Formula  Symmetry  Theory  Result
tetragonal RuCs₃Br₇  P4/mbm  r²SCAN+rVV10  field gradient Vzz (Ru) 21.6 ×10²¹ V/m²; field gradient's asymmetry (Ru) 0.07; quadrupole coupling size (Ru) 240 MHz; highest NQR line (Ru) 71.9 MHz
Y4ZrIn5  P4/mmm  DFT (r2SCAN)  field gradient Vzz (Zr) 4.44 ×10²¹ V/m²; field gradient's asymmetry (Zr) 0.00; quadrupole coupling size (Zr) 18.9 MHz; highest NQR line (Zr) 5.67 MHz
orthorhombic Ga₂CuMgSr  Imm2  DFT (r2SCAN)  field gradient Vzz (Sr) 3.85 ×10²¹ V/m²; field gradient's asymmetry (Sr) 0.27; quadrupole coupling size (Sr) 28.4 MHz; highest NQR line (Sr) 4.70 MHz; field gradient Vzz (Mg) -0.26 ×10²¹ V/m²; field gradient's asymmetry (Mg) 0.42
monoclinic K₄W₂O₆S₂·3H₂O  C2/c  DFT (r2SCAN)  field gradient Vzz (W) -10.6 ×10²¹ V/m²; field gradient's asymmetry (W) 0.82; field gradient Vzz (S) 4.18 ×10²¹ V/m²; field gradient's asymmetry (S) 0.21; quadrupole coupling size (S) 7.01 MHz; highest NQR line (S) 3.53 MHz